Q: What does r2SCAN meta-GGA give for A15 Ti3Ir (Pm-3n)?
A: The Im ε_inter at ħω = 0.5 eV is 110, the Im ε_inter at ħω = 0.75 eV is 71, the Im ε_inter at ħω = 1 eV is 37, the Im ε_inter at ħω = 1.25 eV is 26, the Im ε_inter at ħω = 1.5 eV is 36 and the Im ε_inter at ħω = 2 eV is 31.

Q: What does r2SCAN meta-GGA give for V2C (Pnma)?
A: The Im ε_inter at ħω = 3 eV is 21 and the Im ε_inter at ħω = 5 eV is 8.9.

Task: estimate the r2SCAN meta-GGA result for Mo5V6Si (Immm).
Answer: Im ε_inter at ħω = 0.5 eV 100, Im ε_inter at ħω = 0.75 eV 81, Im ε_inter at ħω = 1 eV 63, Im ε_inter at ħω = 1.25 eV 52, Im ε_inter at ħω = 1.5 eV 43 and Im ε_inter at ħω = 2 eV 31

Q: What does r2SCAN meta-GGA give for Y6SbAs2S3 (C2/m)?
A: The Im ε_inter at ħω = 0.5 eV is 31, the Im ε_inter at ħω = 0.75 eV is 7.5, the Im ε_inter at ħω = 1 eV is 3.4, the Im ε_inter at ħω = 1.25 eV is 1.9, the Im ε_inter at ħω = 1.5 eV is 1.7 and the Im ε_inter at ħω = 2 eV is 3.0.

Task: estimate the r2SCAN meta-GGA result for In3IrSc4 (P4/mmm).
Answer: Im ε_inter at ħω = 3 eV 14 and Im ε_inter at ħω = 5 eV 12

Q: What does r2SCAN meta-GGA give for PtPdY2 (P21/m)?
A: The Im ε_inter at ħω = 0.5 eV is 33, the Im ε_inter at ħω = 0.75 eV is 34, the Im ε_inter at ħω = 1 eV is 24, the Im ε_inter at ħω = 1.25 eV is 21, the Im ε_inter at ħω = 1.5 eV is 18 and the Im ε_inter at ħω = 2 eV is 14.

Q: What does r2SCAN meta-GGA give for La3Ni3Bi4 (I-43d)?
A: The Im ε_inter at ħω = 0.5 eV is 68, the Im ε_inter at ħω = 0.75 eV is 23, the Im ε_inter at ħω = 1 eV is 13, the Im ε_inter at ħω = 1.25 eV is 12, the Im ε_inter at ħω = 1.5 eV is 10 and the Im ε_inter at ħω = 2 eV is 18.

Q: What does r2SCAN meta-GGA give for PtZr3O (Cmcm)?
A: The Im ε_inter at ħω = 3 eV is 12 and the Im ε_inter at ħω = 5 eV is 11.

Q: What does r2SCAN meta-GGA give for AlRh2Mg3Y3 (P-62m)?
A: The Im ε_inter at ħω = 3 eV is 11 and the Im ε_inter at ħω = 5 eV is 4.7.

Q: What does r2SCAN meta-GGA give for Sc4GePTe2 (P2/m)?
A: The Im ε_inter at ħω = 0.5 eV is 2.1, the Im ε_inter at ħω = 0.75 eV is 2.3, the Im ε_inter at ħω = 1 eV is 4.7, the Im ε_inter at ħω = 1.25 eV is 9.1, the Im ε_inter at ħω = 1.5 eV is 12 and the Im ε_inter at ħω = 2 eV is 12.

Task: estimate the r2SCAN meta-GGA result for SrPd3Sn (Imma).
Answer: Im ε_inter at ħω = 0.5 eV 46, Im ε_inter at ħω = 0.75 eV 34, Im ε_inter at ħω = 1 eV 20, Im ε_inter at ħω = 1.25 eV 17, Im ε_inter at ħω = 1.5 eV 19 and Im ε_inter at ħω = 2 eV 15

Q: What does r2SCAN meta-GGA give for Al2Cu3Pt4 (P-3m1)?
A: The Im ε_inter at ħω = 3 eV is 8.6 and the Im ε_inter at ħω = 5 eV is 6.4.